Crystal  Space group  Theory  Result
Al4 Cd1 O8 Zn1  F$\bar{4}$3m  DFT (PBEsol)  conventional cell volume (56 atoms) 562.7 Å³; volume per atom 10.05 Å³
Ba4 Cu1  P$\bar{3}$m1  vdW-DF3-opt2  conventional cell volume (Z = 2) 491.2 Å³